First-principles data

With r2SCAN+rVV10 with HSE06 band edges, we obtain for iron at the arsenic position in InAsS₃ (Pnma) a zero phonon line (electron capture at charge +1) of 1.03 eV, a relaxation energy (electron capture at charge +1) of 0.56 eV, a mean phonon energy (electron capture at charge +1) of 32 meV, a classical barrier to nonradiative capture (electron capture at charge +1) of 0.10 eV, an emission peak if radiative (electron capture at charge +1) of 0.47 eV and an emission width at 300 K (electron capture at charge +1) of 0.42 eV.
With DFT (r2SCAN), we obtain for KRb3Br3ClF4 (Amm2) (remark: doubtful) a hole mass (harmonic mean over directions) of 2.304 m_e.
With DFT (r2SCAN), we obtain for Ti2VAl (Fm-3m) a volume of 16.0 Å³ per atom.
With DFT (r2SCAN), we obtain for alpha-BaSnP₂O₈ a hole mass (at 34° from c) of 1.6 m_e, a hole mass (along b) of 2.1 m_e and a hole mass (at 34° from the normal to the bc plane) of 13 m_e.
Calculations on C4H8BNaO4 (C2/c) with r2SCAN+rVV10 yield an electrons per atom (filled shells, O 2p) of 4.7 and a band centre from the valence band top (filled shells, O 2p) of -3.48 eV.
Calculations on ordered Cd₀.₂₅Mg₀.₇₅S₀.₅Te₀.₅ (Pm) (+0.75% equibiaxial strain in (001)) with DFT-PBEsol yield a lowest optical phonon at the zone centre (negative if imaginary) of 38.39 cm⁻¹.
Calculations on CoCr₂Ti₃P₆O₂₄ (P1) with r2SCAN+U yield an electron mass (at 20° from [1−11]) of 14 m_e and an electron mass (at 26° from [011]) of 42 m_e.
With DFT (r2SCAN), we obtain for BiCoAs (P2₁/c) an electrons per atom (filled shells, As 4s) of 1.7, a band centre from the Fermi level (filled shells, As 4s) of -11.25 eV, an electrons per atom (filled shells, As 4p) of 3.5 and a band centre from the Fermi level (filled shells, As 4p) of -3.63 eV.
Calculations on SnNa₂O₃ (C2/m) with DFT (r2SCAN) yield a formation energy of -1.93 eV per atom. In the lab, SnNa2O3 (phase not stated) shows a formation enthalpy of -1.993 eV/atom.
With DFT (r2SCAN), we obtain for NbTi₄Hf (P2₁/m) a mean Bader charge (Hf) of -0.37 e, a mean Bader charge (Ti) of 0.33 e and a mean Bader charge (Nb) of -0.95 e.
Calculations on ZnO2 (Pa-3) (-4.5% biaxial strain in the (001) plane, other dimensions held) with HSE06+BSE yield a binding energy of the lowest direct exciton of 1.204 eV, an energy of the lowest bright exciton of 3.514 eV and a refractive index at 589 nm with excitons of 1.914.
With DFT (r2SCAN), we obtain for AuZrHfC (R3m) a states at Fermi level with spin-orbit coupling of 0.43 per eV per atom.
Calculations on MnBaTeO₆ (P312) with DFT (r2SCAN) yield a free path beyond which half of the heat is carried at 300 K by the Boltzmann equation in r2SCAN of 27.7 nm and a share of the heat-carrying phonons' scattering that is by four-phonon collisions at 300 K by the Boltzmann equation in r2SCAN of 5.7 %.
With DFT (r2SCAN), we obtain for Ta₃Li₂N₅ (C2/m) a states at the Fermi level per eV per atom of its element (Ta 5d) of 0.35 and a states at the Fermi level per eV per atom of its element (N 2p) of 0.077.
With r2SCAN+rVV10, we obtain for Mg₃K₂Br₈ (C2/m) a distance to the next valence band of 0.00 eV.
Calculations on CuPb₂Li₂B₄O₁₀ (C2/c) with r2SCAN shifted to the HSE06 gap yield a refractive index at long wavelengths of 1.77, an electronic permittivity of 3.15, a refractive index at 589 nm of 1.80, a birefringence at long wavelengths of 0.064, a birefringence at 589 nm of 0.068 and a Abbe number of 42.